Simulation summary

[DFT (r2SCAN)] Cr3GaC2 in P63/mmc, no. 194: Fermi-level DOS projected onto Cr 3d orbitals (per eV per Cr atom) = 0.82, Fermi-level DOS projected onto Ga 4s orbitals (per eV per Ga atom) = 0.017, Fermi-level DOS projected onto Ga 4p orbitals (per eV per Ga atom) = 0.13, Fermi-level DOS projected onto C 2p orbitals (per eV per C atom) = 0.20
[r2SCAN+D4] half-Heusler YPtBi: heat of formation = -1.16 eV/atom